formula & space group & theory & result \\
\hline
LiAl$_3$ & P6$_3$/mmc & DFT-PBE & conventional cell volume (Z = 2) 131.4 Å³; volume per atom 16.42 Å³ \\
S$_2$MoO$_9$ & Cmmm & DFT-PBEsol & conventional cell volume (24 atoms) 272.2 Å³; volume per atom 11.34 Å³ \\
Ba2InPaO6 & R-3 & DFT-r2SCAN & unit cell volume (hexagonal axes, Z = 3) 479.7 Å³ \\
ordered Hf$_{0.5}$Zr$_{0.5}$O$_2$ & P-4m2 & DFT-PBE & volume of the conventional unit cell 68.49 Å³; number of atoms in the cell 6 \\